amorphous InGaZnO4, interstitial Cl, mean over sites
functional: DFT-HSE06
remark: this method missed its lab check; a learned potential made the glass; only 1 of 6 sites gave a value
ε_vert(0→+1) − E_VBM: -0.26 eV
E_CBM − ε_vert(0→+1): 3.03 eV